First-principles data

| Crystal | Space group | Method | Result |
|---|---|---|---|
| AgLa₃O₆ | P2/m | r2SCAN | avg. Bader charge (Ag) 1.10 e; avg. Bader charge (La) 2.13 e; avg. Bader charge (O) -1.25 e |
| Mo₃RbS₃ | P6₃/m | r2SCAN | reflectance at 450 nm 43 %; reflectance at 550 nm 35 %; reflectance at 633 nm 33 %; reflectance at 650 nm 33 % |
| Fe₂Ga | P6₃/mmc | r2SCAN | free-carrier plasma energy without interband screening 5.97 eV; smallest principal Drude plasma energy ħω_p 5.35 eV; lowest plasmon energy 17.77 eV; plasmonic quality factor −ε1/ε2 at 633 nm 0.08; fraction of incident sunlight absorbed by an opaque specimen 38 %; T_vis of a 10 nm film 27 % |
| InAlSeS2 | Cmc21 | HSE06 | ion-clamped dielectric constant 5.69; refractive index n 2.39; birefringence 0.209; sub-bandgap reflectance 0.167; electronic polarisability 17.0 Å³ per formula unit |